Simulation summary

[r2SCAN] C15 TiCo2 [Fd-3m]: volume-normalised absorption cross-section of a small spherical particle in water over 400–700 nm = 11 μm²/μm³, volume-normalised absorption cross-section of a small spherical particle in water over 700–1350 nm = 3.6 μm²/μm³
[r2SCAN] Pt2Si [P-62m]: reflectance at 450 nm = 55 %, reflectance at 550 nm = 59 %, reflectance at 633 nm = 55 %, reflectance at 650 nm = 54 %